Calculated properties

## corundum-type dimanganese trioxide
PET-OMat-S (machine-learned potential) results
cell volume V (hexagonal axes, Z = 6): 324.6 Å³

## Nb4Si [R-3, #148]
PBEsol results
conventional cell volume (hexagonal axes): 1980 Å³
number of atoms in the cell: 120

## Sc2PCl2Br [P2/m, #10]
r2SCAN+rVV10 results
volume of the unit cell (Z = 2): 344.9 Å³

## RaMgSbH [P3m1, #156]
HSE06 results
cell volume (4 atoms): 108.4 Å³

## CsClF6 [R-3]
r²SCAN results
unit-cell volume (hexagonal axes, 24 atoms): 413.0 Å³

## NbWNi2Rh2 [Imm2, #44]
r²SCAN results
conventional cell volume: 164.4 Å³
number of formula units Z: 2
volume per atom: 13.70 Å³

## Zr4Nb4Al3Ga [Amm2, #38]
HSE06 results
volume of the unit cell: 459.8 Å³
number of atoms in the cell: 24

## LiZn5Ga4 [R-3m, #166]
r²SCAN results
volume of the conventional unit cell (hexagonal axes, Z = 3): 478.5 Å³

## CeNi4Cd [F-43m]
r²SCAN results
unit cell volume: 343.9 Å³
number of formula units Z: 4

## alpha-CuMoO4 [P-1]
r2SCAN+U results
cell volume: 516.6 Å³
number of formula units Z: 6
volume per atom: 14.35 Å³

## MgZn2Se3 [Immm]
PBEsol results
conventional cell volume (Z = 2): 228.1 Å³
volume per atom: 19.00 Å³

## Ga3AlAs2P2 [Pmm2, #25]
optB88-vdW results
unit-cell volume: 177.2 Å³
number of atoms in the cell: 8
volume per atom: 22.15 Å³

## A15 V3As
r²SCAN results
unit cell volume: 104.1 Å³
number of atoms in the cell: 8

## ZrIrSn [P-62c, #190]
PBE+D3 results
unit-cell volume: 339.7 Å³
number of formula units Z: 6

## Sc3S2 [R-3m, #166]
PBEsol results
conventional cell volume (hexagonal axes, 15 atoms): 283.8 Å³

## Ca2Mg(BO3)2 [C2/m, #12]
r²SCAN results
volume of the unit cell (22 atoms): 227.3 Å³
volume per atom: 10.33 Å³

## Ta2Nb3Hg [Cmmm]
HSE06 results
volume of the conventional unit cell (12 atoms): 217.6 Å³

## V3Al [P63/mmc, #194]
HSE06 results
unit cell volume (Z = 2): 110.0 Å³

## Ag24FeSb7O32 [P1]
r²SCAN results
unit-cell volume (64 atoms): 878.7 Å³
volume per atom: 13.73 Å³

## K2NiF6 [Fm-3m]
PBE results
unit-cell volume: 566.4 Å³
number of atoms in the cell: 36
volume per atom: 15.73 Å³

## CsCl-type barium monoselenide
r2SCAN+rVV10 results
volume of the conventional unit cell: 61.74 Å³
number of atoms in the cell: 2

## NiMnP [P-62m, #189]
PBEsol results
conventional cell volume (9 atoms): 98.50 Å³

## murdochite-type Ni6MnO8 [Fm-3m]
r²SCAN results
remark: not the ground state
volume of the unit cell (Z = 4): 580.0 Å³
volume per atom: 9.667 Å³

## lutetium(III) chloride [C2/m, #12]
r2SCAN+rVV10 results
volume of the unit cell: 451.7 Å³
number of formula units Z: 4